With DFT-PBE, we obtain for D023 TiAl3 (space group I4/mmm) a cell volume V of 253.3 Å³ and a number of formula units Z of 4.

With PET-OMat-S (machine-learned potential), we obtain for CuAl2B6 (space group C2/m) a conventional cell volume (Z = 2) of 152.8 Å³.